{"compound": "monoclinic HfO2", "space_group": "P21/c", "system": "interstitial N next to interstitial N", "method": "r2SCAN", "remark": "N_i–N_i(+6) may not be converged", "(6+/4+) transition level above the valence band [eV]": -0.27}
{"compound": "Ga3AlSb4", "space_group": "P-43m", "system": "Cr on Ga's site", "method": "HSE06", "(0/−) acceptor level above the valence band [eV]": 0.23, "(0/−) acceptor level below the conduction band [eV]": 0.84, "(−/2−) double acceptor level above the valence band [eV]": 0.99, "(−/2−) double acceptor level below the conduction band [eV]": 0.08}
{"compound": "Cu3GaAl2Se6", "space_group": "C2", "system": "Se vacancy, site 4c at 0.08 0.12 0.17", "method": "HSE06", "(2+/0) transition level above the valence band [eV]": 0.43, "(2+/0) transition level below the conduction band [eV]": 1.48, "(0/−) acceptor level above the valence band [eV]": 1.29, "(0/−) acceptor level below the conduction band [eV]": 0.62, "(−/2−) double acceptor level above the valence band [eV]": 1.71, "(−/2−) double acceptor level below the conduction band [eV]": 0.20}
{"compound": "alpha-Al2O3", "space_group": "R-3c", "system": "C on O's site next to interstitial Cu", "method": "r2SCAN", "remark": "the host may rearrange around C_O–Cu_i(+3); a level of C_O–Cu_i may be missing", "(3+/+) transition level above the valence band [eV]": 1.41}